Calculated properties

## Mg6ZrSn (Amm2)
r²SCAN results
(ρλ)_max (worst transport axis): 23.3 ×10⁻¹⁶ Ω m²

## HfAu4Ga (Cmmm)
r²SCAN results
(ρλ)_max (worst transport axis): 37.8 ×10⁻¹⁶ Ω m²

## Ca3Ac2Sb3O14 (C2/m)
r²SCAN results
(ρλ)_max (worst transport axis): 750 ×10⁻¹⁶ Ω m²
degree of spin polarization of the current: -100 %

## Sc4Ag3 (I4/mmm)
r²SCAN results
(ρλ)_max (worst transport axis): 47.3 ×10⁻¹⁶ Ω m²
degree of spin polarization of the current: -19 %

## Sr6In2Ga (Fmmm)
r²SCAN results
(ρλ)_max (worst transport axis): 23.2 ×10⁻¹⁶ Ω m²

## ScHf2Rh4Zn (R-3m)
r²SCAN results
(ρλ)_max (worst transport axis): 12.8 ×10⁻¹⁶ Ω m²

## Sr2Rh3CuBi4 (P-4m2)
r²SCAN+rVV10 results
(ρλ)_max (worst transport axis): 29.2 ×10⁻¹⁶ Ω m²

## Hf3Ni2RhGa3 (P-62m)
r²SCAN results
(ρλ)_max (worst transport axis): 111 ×10⁻¹⁶ Ω m²

## Ag3O4 (P21/c)
r²SCAN results
(ρλ)_max (worst transport axis): 48.7 ×10⁻¹⁶ Ω m²
degree of spin polarization of the current: 1 %

## NbCo2Rh (P4/mmm)
r²SCAN results
(ρλ)_max (worst transport axis): 13.8 ×10⁻¹⁶ Ω m²
degree of spin polarization of the current: -43 %

## ordered ScPtIn0.5Al1.5 (Cm)
r²SCAN results
(ρλ)_max (worst transport axis): 33.7 ×10⁻¹⁶ Ω m²

## SrRhZnGe2 (I-4m2)
r²SCAN results
(ρλ)_max (worst transport axis): 15.8 ×10⁻¹⁶ Ω m²

## ordered Zr2Sn0.5Ge0.5 (P4/mcc)
r²SCAN results
(ρλ)_max (worst transport axis): 31.9 ×10⁻¹⁶ Ω m²

## La6RhP2S3 (C2/m)
r²SCAN+rVV10 results
(ρλ)_max (worst transport axis): 93.2 ×10⁻¹⁶ Ω m²

## BaRh2In5 (Immm)
r²SCAN results
(ρλ)_max (worst transport axis): 22.4 ×10⁻¹⁶ Ω m²

## ScHf2Ni4Ge4 (Immm)
r²SCAN results
(ρλ)_max (worst transport axis): 30.2 ×10⁻¹⁶ Ω m²